Computed values

[the RPA on the spins' coupling (on r²SCAN+U's orbitals)] Ni(OH)F (R3m) (remark: too small to rank the orders): FM stabilisation energy in the random-phase approximation (RPA) = 0.0 meV per magnetic atom
[r²SCAN+rVV10 shifted to the HSE06 gap] YbI2 (P-3m1): threshold energy for direct absorption of 1 per micrometer = 3.12 eV, calculated energy difference ΔE (absorption onset minus band gap) = 0.10 eV, threshold energy for direct absorption of 10 per micrometer = 3.20 eV, direct-transition absorption coefficient α(589 nm) = 0.00 per μm, theoretical maximum power conversion efficiency of a 0.5 μm thick solar cell from direct absorption = 3.1 %
[r2SCAN] CaAg2In2 (P4/nmm): average volume per atom = 24.1 Å³ per atom
[HSE06 + spin-orbit coupling] Ba2ZnSb2 (Ibam), holes: absolute Seebeck coefficient S(T = 600 K) at doping level N = 1e+18 cm⁻³ = 513 μV K⁻¹, absolute Seebeck coefficient S(T = 600 K) at doping level N = 1e+19 cm⁻³ = 360 μV K⁻¹, absolute Seebeck coefficient S(T = 600 K) at doping level N = 1e+20 cm⁻³ = 179 μV K⁻¹, absolute Seebeck coefficient S(T = 600 K) at doping level N = 1e+21 cm⁻³ = 68 μV K⁻¹
[r2SCAN] YNiPt (P-62m): dNN(Ni–Pt) = 2.57 Å, dNN(Y–Ni) = 2.71 Å
[r2SCAN] K4BaH6 (Cmcm): zz component of the Ba electric-field-gradient tensor in its principal axis system = -8.28 ×10²¹ V/m², Ba-site field-gradient asymmetry parameter = 0.21, magnitude of CQ(Ba) = 47.2 MHz, highest zero-field quadrupole resonance frequency of the Ba nuclei = 23.8 MHz
[mTASK] MgAg2SiS4 (I-42m): effective mass of electrons = 0.32 m0
[r²SCAN+rVV10 with HSE06 band edges] R-3m MgCN2(11-20) on P42/mnm SnO2(101), fit 3: band offset VBM(film) − VBM(substrate) = 1.40 eV, band offset CBM(film) − CBM(substrate) = 3.57 eV
[r2SCAN] Na2SrOsO6 (P21/c): zz component of the Na electric-field-gradient tensor in its principal axis system = -0.88 ×10²¹ V/m², Na-site field-gradient asymmetry parameter = 0.59, magnitude of CQ(Na) = 2.21 MHz, highest zero-field quadrupole resonance frequency of the Na nuclei = 1.17 MHz, zz component of the Sr electric-field-gradient tensor in its principal axis system = -6.57 ×10²¹ V/m², Sr-site field-gradient asymmetry parameter = 0.67
[r2SCAN] monetite (CaHPO4) (P1) (remark: signs depend on the cell's orientation): piezoelectric strain coefficient d31 = -0.4 pC/N, piezoelectric strain coefficient d32 = 0.1 pC/N, piezoelectric strain coefficient d33 = 2.4 pC/N, piezoelectric strain coefficient d34 = -0.1 pC/N, piezoelectric strain coefficient d35 = -0.7 pC/N, piezoelectric strain coefficient d36 = -1.1 pC/N
[r2SCAN] Sr2Pt6BAs (I4mm): ⟨V_Bader⟩(Sr) = 16.1 Å³, ⟨V_Bader⟩(Pt) = 21.3 Å³, ⟨V_Bader⟩(B) = 7.4 Å³, ⟨V_Bader⟩(As) = 14.8 Å³
[r2SCAN] W3Rh5 (Amm2): tungsten 5d density of states at the Fermi energy per eV per tungsten atom = 0.78, rhodium 4d density of states at the Fermi energy per eV per rhodium atom = 0.69
[r2SCAN] Ti3IrPtIn3 (P-6): average volume per atom = 17.9 Å³ per atom
[linear response in r²SCAN] LiPdH2 (P4/mmm), spin-orbit: if heavy: electron-phonon coupling strength = 0.46
[r2SCAN] Nb6RhPd (100) (Pm-3), top layer Nb2Rh, then Nb and, on the other side, top layer Nb, then Nb2Pd: average surface energy = 2.59 J m⁻², average of the principal surface stresses (mean of both faces, tension positive) = 3.0 N/m
[r²SCAN+U] Ni2HfSnO6 (R3): bulk elastic modulus = 196 GPa